DFT results

| formula | space group | experimental value | functional | remark | E_form [eV atom⁻¹] |
|---|---|---|---|---|---|
| MnCo3Ge2 | P-3m1 | - | r²SCAN | - | -0.2 |
| Sc2Mo | P4/nmm | - | r²SCAN | - | 0.0 |
| Ca3Zn3Al10Te20 | P1 | - | r²SCAN | - | -0.7 |
| Fr2Zn3I8 | Cm | - | r²SCAN+rVV10 | - | -1.0 |
| Ti3MoRu3Co | P4mm | - | MACE-MPA-0 (machine-learned potential) | - | -0.5 |
| TlCu2O2(SeO4)2 | C2/m | - | r²SCAN | - | -0.6 |
| Sc2Zn3Ga2 | C2/m | - | r²SCAN | - | -0.5 |
| Sr2CaPdAl3Ge2 | Amm2 | - | MACE-MPA-0 (machine-learned potential) | - | -0.6 |
| Mg4B2S6O25 | P-3 | - | r²SCAN | - | -2.0 |
| ScNbP | Pnma | - | r²SCAN | - | -1.2 |
| Mg2Ir3Sb | P-3m1 | - | r²SCAN | - | -0.4 |
| Sr2MgIr3Sn4 | P-4m2 | - | r²SCAN | - | -0.5 |
| barium titanate | I4/m | BaTiO3 (P4mm): formation enthalpy -1659.8 kJ/mol (298 K) | r²SCAN | - | -3.3 |
| ordered Cs0.5Rb0.5NaSe0.5S0.5 | Amm2 | - | GGA-PBEsol | doubtful: it relaxed to a cell whose proportions differ from the given one's by over 8% | -1.1 |
| Cu2SnSb2 | R-3m | - | GGA-PBEsol | - | 0.1 |
| Mg2In5 | I4/mmm | - | r²SCAN | - | -0.1 |
| La3Zn3Si | Imm2 | - | r²SCAN | - | -0.5 |
| AgScGeSe3 | R3m | - | r²SCAN | - | -0.9 |
| Zr2Al4C5 | R-3m | - | r²SCAN | - | -0.5 |
| Sc2HfP2 | P4/mbm | - | r²SCAN | - | -1.3 |
| Nb3V8Sn | P3m1 | - | r²SCAN | - | 0.0 |
| ordered Ga0.2Al0.8N | I4/m | - | GGA-PBEsol | - | -1.2 |
| InTiPt6 | P4/mmm | - | r²SCAN | - | -0.7 |
| YScAg4 | Cmmm | - | r²SCAN | - | -0.3 |